Computed values

formula	symmetry	theory	result
SnCe6Mg	P4/mmm	DFT-PBEsol	unit cell volume 205.8 Å³; number of atoms in the cell 8; volume per atom 25.73 Å³
TiHfSi2	P21/m	DFT-PBE	unit cell volume (8 atoms) 128.9 Å³
PaInMn2O6	R3	r²SCAN+U	cell volume (hexagonal axes, Z = 3) 391.8 Å³; volume per atom 13.06 Å³
CsB4O6	Pbam	DFT-r2SCAN	unit cell volume (44 atoms) 673.6 Å³
NaAsF6	R-3	r²SCAN+rVV10	conventional cell volume (hexagonal axes, 24 atoms) 305.5 Å³; volume per atom 12.73 Å³
V2CuMn3O9	P3c1	PBE+U	unit cell volume (Z = 2) 335.4 Å³; volume per atom 11.18 Å³
Al2NP	P-3m1	DFT (LDA)	volume of the conventional unit cell 45.63 Å³; number of formula units Z 1; volume per atom 11.41 Å³
RuHf3	Immm	DFT-PBEsol	volume of the conventional unit cell 151.0 Å³; number of formula units Z 2
GaAlNb2	C2/c	DFT-PBEsol	cell volume V 262.8 Å³; number of formula units Z 4
Mg2GeS4	P-3m1	MACE-MPA-0 (machine-learned potential)	cell volume (14 atoms) 294.0 Å³
LiTl2InF6	Fm-3m	DFT-HSE06	cell volume (Z = 4) 614.4 Å³
MgCa2Cl6	C2/m	r²SCAN+U+rVV10	cell volume V 462.8 Å³; number of formula units Z 2
Ga2Ir2Ba	Fddd	DFT-r2SCAN	cell volume V (40 atoms) 863.6 Å³; volume per atom 21.59 Å³
Cu7Ni	I4/mmm	optB86b-vdW	conventional cell volume 183.9 Å³; number of atoms in the cell 16; volume per atom 11.49 Å³
RuLiSi2O6	R3	DFT-PBEsol	cell volume V (hexagonal axes) 254.5 Å³; number of formula units Z 3
AuFeSe2	R3m	revPBE	unit cell volume (hexagonal axes) 299.9 Å³; number of formula units Z 3; volume per atom 24.99 Å³